Task: estimate the HSE06 hybrid DFT result for PtPd2Al (P4/mmm) (on the lattice of PtPd2In).
Answer: wavenumber of the lowest-lying optical phonon at the Brillouin zone centre (negative if imaginary) 48.48 cm^-1

Task: estimate the r2SCAN meta-GGA result for Zn$_3$Au$_2$Pt (#123).
Answer: wavenumber of the lowest-lying optical phonon at the Brillouin zone centre (negative if imaginary) 45.61 cm^-1

Task: estimate the DFT (PBEsol) result for V3C (Pmmn).
Answer: wavenumber of the lowest-lying optical phonon at the Brillouin zone centre (negative if imaginary) 131.1 cm^-1

Q: What does DFT (PBEsol) give for ZnPd$_2$Sc$_3$ (#123)?
A: The wavenumber of the lowest-lying optical phonon at the Brillouin zone centre (negative if imaginary) is 87.24 cm^-1.

Q: What does MACE-MPA-0 (machine-learned potential) give for Fe$_5$W$_3$ (#123) (at p = 3 GPa)?
A: The wavenumber of the lowest-lying optical phonon at the Brillouin zone centre (negative if imaginary) is 67.09 cm^-1.

Task: estimate the rVV10 result for NBrCl (#2) ((100) in-plane biaxial strain of +0.8%).
Answer: wavenumber of the lowest-lying optical phonon at the Brillouin zone centre (negative if imaginary) 38.92 cm^-1

Q: What does r2SCAN+rVV10 give for Zr$_2$SSe$_3$ (#2)?
A: The wavenumber of the lowest-lying optical phonon at the Brillouin zone centre (negative if imaginary) is 59.63 cm^-1.

Task: estimate the HSE06 hybrid DFT result for AuPtLa$_2$ (#123).
Answer: wavenumber of the lowest-lying optical phonon at the Brillouin zone centre (negative if imaginary) 47.92 cm^-1